DFT results

According to r2SCAN, Sr$_2$CoAlO$_5$ in Ima2, orthorhombic has a unit-cell volume (36 atoms) of 466.6 Å³.
According to r2SCAN, ZnIn$_4$As$_4$S in R3m, rhombohedral has a unit cell volume (hexagonal axes, Z = 3) of 807.2 Å³.
According to rev-vdW-DF2, TaNbTe$_4$ in P-6m2, hexagonal has a unit cell volume of 161.3 Å³ and a number of formula units Z of 1.
At the PET-OMat-S (machine-learned potential) level, PdNiAg2 in Pmmm shows a volume of the conventional unit cell of 61.37 Å³ and a number of formula units Z of 1.
At the SevenNet-l3i5 (machine-learned potential) level, TaNbW$_5$Mo in R3m, rhombohedral shows a unit cell volume (hexagonal axes) of 396.6 Å³ and a number of atoms in the cell of 24.
At the PBEsol level, Mo$_3$Ir$_2$Cu$_3$ in R32, rhombohedral shows a unit cell volume (hexagonal axes, Z = 3) of 330.9 Å³.
According to r2SCAN+D3(BJ), Se$_2$Cl in C2/m, monoclinic has a conventional cell volume of 308.2 Å³ and a number of atoms in the cell of 12.
At the PET-OMat-S (machine-learned potential) level, In$_5$ScN$_6$ in P31m, trigonal shows a unit cell volume of 190.2 Å³, a number of atoms in the cell of 12 and a volume per atom of 15.85 Å³.
At the PBE level, orthorhombic perovskite sodium magnesium fluoride shows a volume of the conventional unit cell of 235.4 Å³, a number of formula units Z of 4 and a volume per atom of 11.77 Å³.
At the r2SCAN level, Sc$_4$CuGaAl$_2$ in R-3m, rhombohedral shows a cell volume (hexagonal axes) of 448.1 Å³ and a number of atoms in the cell of 24.
According to r2SCAN, Li$_2$CoO$_2$ in P-4m2, tetragonal has a unit cell volume (10 atoms) of 94.10 Å³.
At the PBEsol level, Hf$_4$TaNb$_2$C$_7$ in Cm, monoclinic shows a unit cell volume (28 atoms) of 325.6 Å³.
At the HSE06 level, Ta3W in P4/mmm shows a unit cell volume (Z = 1) of 69.64 Å³.
At the SevenNet-0 (machine-learned potential) level, RbV2O5 in Pmmn shows a volume of the unit cell of 267.7 Å³ and a number of atoms in the cell of 16.
At the r2SCAN+U level, Ba2BiCoO6 in I4/mmm shows a conventional cell volume of 282.6 Å³ and a number of formula units Z of 2.
At the r2SCAN level, Zr$_4$Ag in C2/m, monoclinic shows a conventional cell volume (10 atoms) of 220.0 Å³.
At the PBEsol level, Ag2ZnSiSSe3 in Cm shows a conventional cell volume (16 atoms) of 361.6 Å³.
At the PBEsol level, platinum shows a volume of the unit cell of 60.16 Å³, a number of atoms in the cell of 4 and a volume per atom of 15.04 Å³.
According to SCAN, red lead (Pb$_3$O$_4$) has a conventional cell volume (Z = 4) of 520.5 Å³.
According to r2SCAN+rVV10, AgHg$_2$AlSe$_4$ in I-42m, tetragonal has a unit cell volume (16 atoms) of 424.8 Å³.
At the PBEsol level, Pd$_2$Pt$_6$GeSi$_7$ in Pm, monoclinic shows a cell volume of 239.5 Å³, a number of atoms in the cell of 16 and a volume per atom of 14.97 Å³.
At the r2SCAN+SOC level, KTlH$_2$I$_4$ in I422, tetragonal shows a volume of the conventional unit cell (Z = 2) of 547.0 Å³ and a volume per atom of 34.18 Å³.
According to PBEsol, LaAg$_3$Si$_2$ in P6/mmm, hexagonal has a volume of the unit cell of 114.3 Å³ and a number of formula units Z of 1.
According to PBE, ZrTaS$_3$ in P-31m, trigonal has a conventional cell volume of 407.0 Å³, a number of formula units Z of 4 and a volume per atom of 20.35 Å³.